Computed values

Calculations on Ba3Y (Cmmm) with PET-OMat-S (machine-learned potential) yield a cell volume of 416.6 Å³, a number of formula units Z of 2 and a volume per atom of 52.08 Å³. With DFT-PBEsol, we obtain for ZrWN2 (P-3m1) a cell volume V of 43.54 Å³, a number of formula units Z of 1 and a volume per atom of 10.89 Å³. With DFT (LDA), we obtain for In5GaAs6 (P3m1) a cell volume V (12 atoms) of 321.3 Å³. With DFT (r2SCAN), we obtain for C (Fd-3m) a unit cell volume of 45.16 Å³ and a number of atoms in the cell of 8. Calculations on Na2Li2PtO4 (Cm) with MACE-MPA-0 (machine-learned potential) yield a conventional cell volume of 228.9 Å³ and a number of formula units Z of 2. With RPBE, we obtain for double perovskite Cs2TlAgBr6 a unit cell volume (Z = 4) of 1571 Å³. Calculations on SrPdAgGa2 (I-4m2) with DFT (r2SCAN) yield a unit cell volume (10 atoms) of 209.5 Å³ and a volume per atom of 20.95 Å³. Calculations on ZrNbC2 (R-3m) with SevenNet-l3i5 (machine-learned potential) yield a volume of the unit cell (hexagonal axes) of 146.6 Å³ and a number of formula units Z of 3.